DFT results

We ran DFT-r2SCAN on ZnTiN<sub>2</sub> (space group I-42d) and found that its bulk modulus B is 172 GPa.

We ran r2SCAN+rVV10 on Cs<sub>4</sub>K<sub>2</sub>BiP (space group P-6m2) and found that its effective mass of electrons is 0.20 mₑ.

When AuAg8 (space group I4/mmm) (+1.5% biaxial strain in the (001) plane) is calculated with DFT-r2SCAN, the cell parameter a is 8.865 Å, the unit cell dimension c is 4.003 Å, the volumetric mass density is 11.19 g/cm3, the mean nearest-neighbor separation is 2.891 Å, the min. Ag–1NN distance is 2.891 Å and the distance from silver to the furthest atom in its first coordination sphere is 2.958 Å.

When BaRh<sub>2</sub>Si<sub>2</sub> (space group Fddd) is calculated with DFT-r2SCAN, the V<sub>zz</sub> at the Ba nucleus is 10.0 ×10²¹ V/m², the asymmetry parameter of the electric field gradient at Ba is 0.60, the unsigned quadrupole coupling constant (QCC) of Ba is 57.1 MHz, the highest Ba NQR frequency is 30.2 MHz, the V<sub>zz</sub> at the Rh nucleus is -3.55 ×10²¹ V/m² and the asymmetry parameter of the electric field gradient at Rh is 0.63.